compound, space group, system, functional, remark, result
ordered Cd0.5Zn0.5Te, "Cm, monoclinic", "F_Te, site 2a at 0.68 0 0.53", r2SCAN+rVV10 with HSE06 band edges, -, zero phonon line (electron capture at charge 0) 1.28 eV; relaxation energy (electron capture at charge 0) 0.98 eV; mean phonon energy (electron capture at charge 0) 10 meV; lower bound on the Huang Rhys factor (electron capture at charge 0) 97.0; classical barrier to nonradiative capture (electron capture at charge 0) 0.02 eV
alpha-CaF2, -, Na_Ca, r2SCAN with HSE06 band edges, further charges may be stable, zero phonon line (electron capture at charge 0) 6.84 eV; relaxation energy (electron capture at charge 0) 2.95 eV; mean phonon energy (electron capture at charge 0) 51 meV; lower bound on the Huang Rhys factor (electron capture at charge 0) 57.8; classical barrier to nonradiative capture (electron capture at charge 0) 1.29 eV; emission peak if radiative (electron capture at charge 0) 3.89 eV